{"formula": "Al2B3N5", "sg": "I-4m2", "case": "at 2 GPa", "xc": "PET-OMat-S (machine-learned potential)", "lowest Γ-point phonon frequency excluding acoustic modes (imaginary reported as negative) [cm⁻¹]": 204.4}